Simulation summary

According to r²SCAN+rVV10, SrRhSb2 in Cmcm has a shear modulus of 24.2 GPa, a Young's modulus of 65.2 GPa, a Poisson ratio of 0.35, a density of 7.03 g/cm³, a hydrostatic bulk modulus of 70.9 GPa and a universal anisotropy index of 0.12. According to r2SCAN, SrYAgS3 in C2/m has a shear modulus of 31.4 GPa, a Young's modulus of 80.9 GPa, a Poisson ratio of 0.29, a density of 4.52 g/cm³, a hydrostatic bulk modulus of 63.6 GPa and a universal anisotropy index of 0.13. At the r²SCAN+U level, MgGaCrO4 in P4122 shows a shear modulus of 82.2 GPa, a Young's modulus of 215 GPa, a Poisson ratio of 0.31, a density of 4.80 g/cm³, a hydrostatic bulk modulus of 186 GPa and a universal anisotropy index of 0.65. At the r²SCAN+U level, Sr6MgW4O18 in P1 shows a shear modulus of 39.0 GPa, a Young's modulus of 102 GPa, a Poisson ratio of 0.31, a density of 6.24 g/cm³, a hydrostatic bulk modulus of 85.5 GPa and a universal anisotropy index of 0.45. According to r²SCAN+rVV10, 1T-silicon ditelluride has a shear modulus of 11.7 GPa, a Young's modulus of 31.3 GPa, a Poisson ratio of 0.34, a density of 5.62 g/cm³, a hydrostatic bulk modulus of 25.4 GPa and a universal anisotropy index of 2.3. As measured, SiTe2 (CdI2 type, P-3m1) has a density of 4.39 g/cm³ (pycnometry). According to r2SCAN, Ta8Fe in I4/mmm has a shear modulus of 51.4 GPa, a Young's modulus of 142 GPa, a Poisson ratio of 0.38, a density of 16.1 g/cm³, a hydrostatic bulk modulus of 193 GPa and a universal anisotropy index of 0.14. At the r2SCAN level, LiPd2Ga in P63/mmc shows a shear modulus of 26 GPa and a Young's modulus of 70 GPa. According to r²SCAN+rVV10, MgSn2S4 in Fd-3m has a shear modulus of 8 GPa and a Young's modulus of 23 GPa. According to r²SCAN+rVV10, Bi2In2Se5 in P-3m1 has a shear modulus of 19.2 GPa, a Young's modulus of 49.7 GPa, a Poisson ratio of 0.29, a density of 7.09 g/cm³, a hydrostatic bulk modulus of 38.2 GPa and a universal anisotropy index of 0.80. At the r2SCAN level, Pt3Zn4 in R-3m shows a shear modulus of 35.0 GPa, a Young's modulus of 97.6 GPa, a Poisson ratio of 0.40, a density of 13.1 g/cm³, a hydrostatic bulk modulus of 155 GPa and a universal anisotropy index of 1.0. At the r2SCAN level, YRu4Si2 in P42/mnm shows a shear modulus of 69.3 GPa, a Young's modulus of 188 GPa, a Poisson ratio of 0.36, a density of 8.51 g/cm³, a hydrostatic bulk modulus of 217 GPa and a universal anisotropy index of 1.9. At the r2SCAN level, TaNbOs8 in Pm shows a shear modulus of 194 GPa and a Young's modulus of 493 GPa. According to r²SCAN+rVV10, Co3Cr4(PO4)6 in P-1 has a shear modulus of 73 GPa and a Young's modulus of 189 GPa. According to r2SCAN, Fe3InSnS2 in R-3m has a shear modulus of 45.1 GPa, a Young's modulus of 112 GPa, a Poisson ratio of 0.24, a density of 6.51 g/cm³, a hydrostatic bulk modulus of 71.7 GPa and a universal anisotropy index of 0.18. At the r2SCAN level, Mn4Co4Rh4SnSb3 in Cmmm shows a shear modulus of 79 GPa and a Young's modulus of 206 GPa. According to r2SCAN, Co2NiPt6 in Fmmm has a shear modulus of 101 GPa, a Young's modulus of 265 GPa, a Poisson ratio of 0.32, a density of 17.8 g/cm³, a hydrostatic bulk modulus of 240 GPa and a universal anisotropy index of 0.46. At the r2SCAN level, MgPd5 in Cmmm shows a shear modulus of 51.3 GPa, a Young's modulus of 139 GPa, a Poisson ratio of 0.35, a density of 10.2 g/cm³, a hydrostatic bulk modulus of 157 GPa and a universal anisotropy index of 1.5. At the r²SCAN+rVV10 level, C8H7BF3K in Pca21 shows a shear modulus of 5.5 GPa, a Young's modulus of 14.0 GPa, a Poisson ratio of 0.28, a density of 1.54 g/cm³, a hydrostatic bulk modulus of 10.4 GPa and a universal anisotropy index of 1.2. At the r²SCAN+rVV10 level, NbAu3 in I4/mmm shows a shear modulus of 52 GPa and a Young's modulus of 142 GPa. At the r2SCAN level, YSbO4 in P-1 shows a shear modulus of 67.5 GPa, a Young's modulus of 177 GPa, a Poisson ratio of 0.32, a density of 6.08 g/cm³, a hydrostatic bulk modulus of 156 GPa and a universal anisotropy index of 2.0. According to PBEsol, LaRuSi3 in I4mm has a shear modulus of 67 GPa and a Young's modulus of 170 GPa. At the r2SCAN level, Nb2In in I4/mmm shows a shear modulus of 71.8 GPa, a Young's modulus of 184 GPa, a Poisson ratio of 0.28, a density of 8.59 g/cm³, a hydrostatic bulk modulus of 141 GPa and a universal anisotropy index of 0.77. According to r2SCAN, Ba2Ni2SnP in Cmc21 has a shear modulus of 23 GPa and a Young's modulus of 61 GPa. At the r²SCAN+D4 level, As2PoSe2 in R-3m shows a shear modulus of 19 GPa and a Young's modulus of 48 GPa.